Computed values

r²SCAN run on ullmannite-type BiIrS finished: net moment = 0.00 μB/formula unit
LDA run on beta-MnB finished: net magnetic moment = 1.49 μB/formula unit
PBEsol run on CuAu-I-type MnNi (remark: other calculations of this phase find no net moment) finished: total magnetic moment per formula unit = 4.30 μB
r²SCAN run on BaZn2Al2 [I4/mmm, No. 139] finished: magnetic moment per formula unit = 0.00 μB
WC run on Mn3PtPdNi7 [Pmmm, No. 47] (remark: another spin order may be lower) finished: magnetic moment = 14.42 μB per formula unit
r²SCAN run on C14H14NiO16 [P-1] (remark: another spin order may be lower) finished: net moment = 2.00 μB/formula unit
LDA run on VSeTe [P-6m2, No. 187] finished: total spin moment per formula unit = 0.49 μB
r2SCAN+rVV10 run on MgSn3Br8 [R-3m, No. 166] finished: total magnetic moment per formula unit = 0.00 μB
r²SCAN run on Ca5GeP2 [C2/c] finished: total spin moment = 0.00 μB per formula unit
PBE run on LiGaSi [F-43m, No. 216] finished: total spin moment = 0.00 μB per formula unit
r²SCAN run on Y6RhAg5 [Cmmm, No. 65] finished: total spin moment per formula unit = 0.00 μB
r²SCAN run on CaZn2 [P63/mmc] finished: total magnetic moment = 0.00 μB/formula unit
r²SCAN run on VO2(B) finished: total magnetic moment = 1.00 μB/formula unit
r²SCAN run on Ra2AcTaO6 [I4/m, No. 87] finished: net moment per formula unit = 0.00 μB
r²SCAN run on YFeO3 [R3c, No. 161] finished: magnetic moment = 0.00 μB per formula unit
r²SCAN run on BaCuSF [P4/nmm] finished: net moment = 0.00 μB/formula unit
TPSS run on Cs2CuCoF6 [Fm-3m, No. 225] (remark: another spin order may be lower) finished: total magnetic moment = 3.72 μB per formula unit
PBE run on Sm2Hf2O7 [Fd-3m, No. 227] (remark: other calculations of this phase find no net moment) finished: total spin moment = 10.00 μB per formula unit
r2SCAN+rVV10 run on KAgPdF6 [P312, No. 149] finished: net magnetic moment = 0.00 μB per formula unit
PBEsol run on Ir2B [P6_3/mmc, No. 194] finished: total moment μ_tot = 0.00 μB per formula unit
r2SCAN+rVV10 run on In3GaSnSe3S [Pa-3, No. 205] finished: total spin moment per formula unit = 0.00 μB
r²SCAN run on Ta3Nb2B6 [Cmmm] finished: magnetic moment = 0.00 μB per formula unit
r2SCAN+D3(BJ) run on SnVS4 [R3m, No. 160] (remark: another spin order may be lower) finished: net magnetic moment = 1.05 μB/formula unit
HSE06 run on beta-Zn2P2O7 [C2/m] finished: total spin moment per formula unit = 0.00 μB